Computed values

We ran r2SCAN+rVV10 on rhombohedral ordered Rb0.5Na0.5CaCl3 (R3) and found that its formation energy is -2.56 eV/atom.

We ran r2SCAN on the Va_{Al}⁰ defect (4-fold site) in tetragonal ZnAl5S8 (I-4m2) (supercell of 28 atoms) and found that its density of states within about 0.4 eV of the Fermi level is 0.211 states/eV per atom.

We ran r2SCAN+rVV10 on trigonal KNaOsBr6 (P-31c) and found that its energy above hull is 64 meV/atom, its cohesive energy is 3.09 eV/atom, its density is 4.22 g/cm³ and its formation energy with spin-orbit coupling is -0.927 eV/atom.

When Na on the Sc site (site 1 of 2) in Sc<sub>2</sub>S<sub>3</sub> (Fddd) (1 of 16 replaced) is calculated with r2SCAN, the substitution energy is 5.90 eV.

When InAl3AsSb3 (Cm) (+1% biaxial strain in the (001) plane) is calculated with HSE06, the lattice constant a is 14.51 Å, the lattice constant b is 4.383 Å, the lattice constant c is 7.480 Å, the density is 4.516 g/cm³, the mean distance to the nearest neighbour is 2.610 Å and the shortest distance from In to its first shell of neighbours is 2.768 Å.

When rhombohedral VCrC2 (R-3m) is calculated with r2SCAN, the unscreened plasma energy of free electrons is 2.72 eV, the lowest plasmon is 12.51 eV, the sunlight absorbed by an opaque piece is 43 %, the daylight through a 10 nm film is 15 % and the mean interband ε2 from 800 to 2500 nm is 39.

When La4FeSb2S10 (Pbcm) (on the r2SCAN structure) is calculated with PBEsol+DMFT at 600 K, paramagnetic, the calculated band gap is 0.70 eV. Measurements on La4FeSb2S10 (phase not stated) find an optical gap of 1.0 eV.

When Te77Ge23 glass is calculated with r2SCAN+rVV10 (remark: a learned potential made the glass; its conductivities tend to be high), the Cahill-Pohl minimum thermal conductivity at 300 K is 0.23 W/(m K), the Cahill-Pohl minimum thermal conductivity at high temperature is 0.23 W/(m K), the longitudinal speed of sound is 2.18 km/s and the transverse speed of sound is 1.18 km/s.

We ran PBEsol on InGa5P3Sb3 (P3m1) (at 3 GPa) and found that its lowest optical phonon at the zone centre (negative if imaginary) is 19.98 cm⁻¹.

We ran r2SCAN on the (0001) facet of hexagonal Co3Ni3Cu (P63/m) (t_film = 10.0 Å) and found that its density of states within about 0.2 eV of the Fermi level is 0.958 states/eV per atom, its spin polarisation near the Fermi level is -67.75 % and its largest spin moment on one atom is 2.038 μB.

When monoclinic Mn2PtS6 (C2/m) is calculated with HSE06, the electronic permittivity is 12.5, the refractive index is 3.53, the birefringence is 1.627, the reflectance below the gap is 0.312 and the electronic polarisability is 32.5 Å³ per formula unit.

When a La2TiO5 (001) [Pnma]/PbSe (110) [Fm-3m] stack is calculated with r2SCAN+rVV10 with HSE06 band edges, the valence offset (film less substrate) is -2.49 eV.

When Ir2Si (010) [Pnma] on a HfO2 (100) [Pca21] substrate is calculated with r2SCAN+rVV10 with HSE06 band edges (remark: this method failed a lab check: a barrier's change between two metals on one substrate), the electron barrier is 2.03 eV and the hole barrier is 4.01 eV.

When the 193Ir Mössbauer spectrum of La2Ir4AuGe3 (P-4m2) is calculated with r2SCAN, the mean isomer shift against Ir metal is 0.07 mm/s.

We ran HSE06 on tetragonal PbTe3 (I4/mmm) and found that its calculated band gap with spin-orbit coupling is 0.00 eV.

We ran r2SCAN on Sr2Ir3AgGa4 (P-4m2) and found that its electrons per atom (filled shells, Ga 4p) is 2.3 and its band centre from the Fermi level (filled shells, Ga 4p) is -3.25 eV.

We ran r2SCAN + spin-orbit coupling on hole transport in hexagonal LuAuSi (P-6m2) (remark: The undoped crystal's own electrons and holes change the coefficient by 10 μV/K or more up to 10²⁰ per cm³ at 300 K, up to 10²⁰ at 600 K and up to 10²¹ at 900 K, and the second set's often at heavier doping and lower temperature too. Those values, of which some even have their sign reversed, hang on the overlap, and on giving electrons and holes the same relaxation time. r2SCAN can close a real gap. HSE06 gives these bands no gap) and found that its Seebeck coefficient at 600 K (doping 1e+18 per cm³) is -18 μV/K, its Seebeck coefficient at 600 K (doping 1e+19 per cm³) is -18 μV/K, its Seebeck coefficient at 600 K (doping 1e+20 per cm³) is -15 μV/K and its Seebeck coefficient at 600 K (doping 1e+21 per cm³) is 6 μV/K.

We ran r2SCAN + spin-orbit coupling on monoclinic ordered CuAlTe0.5S1.5 (C2) and found that its valence spin splitting is 3 meV, its valence spin splitting coefficient α is 0.13 eV Å, its conduction spin splitting is 0.00 meV and its conduction spin splitting coefficient α is 0.06 eV Å.

When hexagonal SrZn2 (P63/mmc) is calculated with r2SCAN, the nearest neighbours (Zn–Zn) is 2.70 Å and the nearest neighbours (Sr–Zn) is 3.25 Å.

We ran r2SCAN+rVV10 shifted to the HSE06 gap on monoclinic AuPS2 (Pm) and found that its calculated onset above band gap is 0.35 eV, its onset of direct absorption at 10 per μm is 2.84 eV, its direct absorption at 589 nm is 0.83 per μm and its efficiency of an ideal solar cell 0.5 μm thick by direct absorption is 16.7 %.

When orthorhombic NaTlInNbTe4 (I222) is calculated with PBE0, the calculated band gap is 2.20 eV.

We ran r2SCAN on Ca2Co5Ge4 (Fmmm) and found that its formation energy is -0.24 eV/atom.

When triclinic C10H11NO2 (P-1) is calculated with r2SCAN+rVV10, the energy above hull is 146 meV/atom, the cohesive energy is 4.96 eV/atom and the density is 1.44 g/cm³.

We ran r2SCAN+rVV10 on Cs2PuSe2Cl2 (I4/mmm) and found that its energy above hull is 99 meV/atom, its cohesive energy is 3.85 eV/atom, its density is 4.69 g/cm³ and its formation energy with spin-orbit coupling is -1.962 eV/atom.

When orthorhombic Sr5Sn2Sb6 (Pbam) is calculated with r2SCAN+rVV10, the nearest neighbours (Sn–Sb) is 2.84 Å and the nearest neighbours (Sr–Sb) is 3.32 Å.

We ran HSE06 on monoclinic CuMgP2O7 (C2/c) and found that its net magnetic moment is 0.09 μB/atom.

When monoclinic Ba5WN5 (C2/m) is calculated with r2SCAN+rVV10 shifted to the HSE06 gap, the refractive index at 589 nm (at 50° from c) is 2.39, the refractive index at 589 nm (along b) is 2.41 and the refractive index at 589 nm (at 29° from a) is 2.63.

When trigonal CsAu3Se2 (P-3m1) is calculated with r2SCAN+rVV10, the bulk modulus is 19 GPa.

When a (110) surface slab of PtAuGa2 (thickness ≈ 9 Å, indices referred to the ordered cell, In substituted for the outermost Ga) is calculated with HSE06, the work function is 3.93 eV.

When trigonal In3Sb2 (P-3m1) is calculated with LDA, the calculated band gap is 0.00 eV.

We ran r2SCAN+rVV10 on UReO6 (Pc) and found that its formation energy is -2.46 eV/atom.

When monoclinic niobium diphosphide (C2/m) (uniaxial strain ε = +1.2% along [010]) is calculated with r2SCAN, the lowest optical phonon at the zone centre (negative if imaginary) is 172.6 cm⁻¹.